Computed values

At the PET-OMat-S (machine-learned potential) level, rutile SnO2 in P42/mnm shows a unit cell volume (Z = 2) of 75.77 Å³.

According to r²SCAN, LiGe2N3 in Cmc2_1 has a unit cell volume (Z = 4) of 264.5 Å³.

According to r²SCAN, Ti3Pt2CoAl3 in P-62m has a unit cell volume of 135.3 Å³ and a number of formula units Z of 1.

At the MACE-MPA-0 (machine-learned potential) level, SbAlPAs in P3m1 shows a unit cell volume (Z = 1) of 120.5 Å³ and a volume per atom of 30.13 Å³.